Calculated properties

formula; symmetry; method; c44 [GPa]; ν_VRH; longitudinal sound velocity v_l (polycrystalline) [km s⁻¹]; polycrystalline transverse sound velocity [km s⁻¹]; Debye characteristic temperature from elastic data [K]
Ti3N; P6322; DFT-HSE06; 79.35; 0.298; 7.803; 4.184; 583.3
PdTa2; I4/mcm; PET-OMat-S (machine-learned potential); 70.45; 0.350; 4.461; 2.145; 276.4